DFT results

HfWCu (P4/nmm) was studied in MS-PBEl, where its unit cell volume (Z = 2) equals 95.97 Å³.
In4TeSe2S (R3m) was studied in LDA, where its cell volume V (hexagonal axes, 24 atoms) equals 692.3 Å³ and its volume per atom equals 28.84 Å³.
potassium chromite (KCrO$_{2}$) (P6$_{3}$/mmc) was studied in HSE06 (remark: not the ground state), where its cell volume equals 95.88 Å³, its number of formula units Z equals 2 and its volume per atom equals 11.98 Å³.
BaSiTe3 (C2/m) was studied in PBEsol, where its unit-cell volume (20 atoms) equals 685.1 Å³.
Within r2SCAN0, B2 HfRu (Pm-3m) is found to have a unit-cell volume of 33.54 Å³, a number of formula units Z of 1 and a volume per atom of 16.77 Å³.
Within LDA, thallium monoselenide (TlSe) (F$\bar{4}$3m) is found to have a unit cell volume (Z = 4) of 282.7 Å³ and a volume per atom of 35.34 Å³.
CsIF6 (Fm-3m) was studied in PBE, where its volume of the conventional unit cell (32 atoms) equals 1035 Å³ and its volume per atom equals 32.33 Å³.
Within PBE, InYBa$_{2}$Te$_{5}$ (Cmc2$_{1}$) is found to have a cell volume (Z = 4) of 1344 Å³.
CuZr (Pm-3m) was studied in PET-MAD-S 1.6 (machine-learned potential), where its volume of the unit cell equals 34.49 Å³, its number of atoms in the cell equals 2 and its volume per atom equals 17.24 Å³.
chalcopyrite magnesium silicon diphosphide was studied in OFR2, where its volume of the unit cell equals 330.4 Å³ and its number of atoms in the cell equals 16.
Within r2SCAN+rVV10, Y$_{2}$CaSe$_{4}$ (I$\bar{4}$2d) is found to have a volume of the unit cell of 663.6 Å³ and a number of atoms in the cell of 28.
YMg$_{5}$ (P6/mmm) was studied in MACE-MPA-0 (machine-learned potential), where its volume of the unit cell (Z = 1) equals 152.7 Å³.